Computed values

crystal & space group & system & functional & remark & result \\
\hline
SrMg2PtZn & I4mm & - & PET-OMat-S (machine-learned potential) & - & lowest optical phonon at the zone centre (negative if imaginary) 77.68 cm⁻¹ \\
trigonal zinc sulfide ZnS & P3m1 & (10$\bar{1}$0) in-plane biaxial strain of -1.5%, no out-of-plane cell relaxation & Stillinger-Weber (force field) & - & lowest optical phonon at the zone centre (negative if imaginary) 37.13 cm⁻¹ \\
monoclinic AgTeO$_{3}$ & P2$_{1}$/m & - & MACE-MPA-0 (machine-learned potential) & - & lowest optical phonon at the zone centre (negative if imaginary) 25.14 cm⁻¹ \\
3R-MoSe$_{2}$ & - & uniaxial [11$\bar{2}$0] strain of -1% & GFN1-xTB (tight binding) & doubtful: it relaxed to a cell whose proportions differ from the given one's by over 8% & lowest optical phonon at the zone centre (negative if imaginary) 131.0 cm⁻¹ \\
Cd4Zn3S5Te2 & R3m & +1% biaxial strain in the (0001) plane, other dimensions held & PET-OMat-S+D3(BJ) (machine-learned potential) & - & lowest optical phonon at the zone centre (negative if imaginary) 16.97 cm⁻¹ \\
orthorhombic barium niobium oxide BaNb$_{6}$O$_{16}$ & Amm2 & - & DFT (PBEsol) & - & lowest optical phonon at the zone centre (negative if imaginary) -204.7 cm⁻¹; mean electronic relative permittivity 6.534; long-wavelength refractive index (mean over directions) 2.556 \\
tetragonal copper thallium aluminum sulfide Cu$_{2}$TlAlS$_{4}$ & I$\bar{4}$2m & - & PET-OMat-S (machine-learned potential) & - & lowest optical phonon at the zone centre (negative if imaginary) 61.16 cm⁻¹ \\
tetragonal lanthanum nickel phosphide LaNiP & I4$_{1}$md & - & HSE06 hybrid DFT & - & lowest optical phonon at the zone centre (negative if imaginary) 90.61 cm⁻¹ \\
15R-SiC & - & +1.6% isotropic strain within the (11$\bar{2}$0) plane & MACE-MPA-0 (machine-learned potential) & - & lowest optical phonon at the zone centre (negative if imaginary) 154.7 cm⁻¹ \\
rhombohedral AlGaPAs & R3m & - & GFN1-xTB (tight binding) & - & lowest optical phonon at the zone centre (negative if imaginary) 59.49 cm⁻¹ \\
tetragonal WNiCu$_{2}$ intermetallic & P4mm & - & MACE-MPA-0 (machine-learned potential) & - & lowest optical phonon at the zone centre (negative if imaginary) 99.84 cm⁻¹ \\
tetragonal Bi$_{2}$OS$_{2}$ & P4/nmm & - & HSE06+D3 & - & lowest optical phonon at the zone centre (negative if imaginary) 15.58 cm⁻¹ \\